Calculated properties

Q: What does r²SCAN give for monoclinic GaIn₃S₂Se₄ (Cm)?
A: The mean interatomic distance between indium and its 4 nearest neighbouring atoms is 2.585 Å and the mean interatomic distance between gallium and its 4 nearest neighbouring atoms is 2.399 Å.